{"compound": "NbRhAuZn", "space_group": "I-4m2", "method": "GGA-PBEsol", "volume of the unit cell (8 atoms) [Å³]": 121.2, "volume per atom [Å³]": 15.14}